DFT results

With r²SCAN+D4, we obtain for the gadolinium chloride GdCl<sub>2</sub> in R3m a unit cell volume (hexagonal axes) of 238.4 Å³ and a number of formula units Z of 3. With r²SCAN+rVV10, we obtain for the cesium bismuth fluoride CsBi<sub>2</sub>F<sub>7</sub> in Fm-3m a unit cell volume of 740.4 Å³, a number of formula units Z of 4 and a volume per atom of 18.51 Å³.